| Compound | Space group | System | Functional | Remark | Result |
|---|---|---|---|---|---|
| rhombohedral LaY2ScSe6 | R3, #146 | p-type carriers | HSE06 + SOC | - | Seebeck coefficient (1e+18 cm⁻³ doping, 600 K) 599 uV/K; Seebeck coefficient (1e+19 cm⁻³ doping, 600 K) 404 uV/K; Seebeck coefficient (1e+20 cm⁻³ doping, 600 K) 228 uV/K; Seebeck coefficient (1e+21 cm⁻³ doping, 600 K) 101 uV/K |
| monoclinic Sr2AlGeP | P21/m, #11 | - | r2SCAN+rVV10 and r2SCAN | - | electron Fröhlich coupling constant 0.628; polaron binding energy for electrons 15 meV; electron polaron mass 0.47 m0; Frohlich coupling strength for holes 0.558; stabilisation energy of the hole polaron 13 meV; hole polaron effective mass 0.27 m0 |
| amorphous Hf0.52Al0.4La0.08O1.76 | - | - | r2SCAN+rVV10 | a learned potential made the glass | mass density (ρ) 7.151 g cm⁻³; modulus of elasticity 149.349 GPa; mean cation coordination number 5.895; mean bond length 2.062 Å; ΔE_form -3.548 eV atom⁻¹ |
| YCr2AlO6 | R3 | R3 order with 62% unlike pairs | HSEsol | not the ground state | net spin moment 0.60 μB per atom |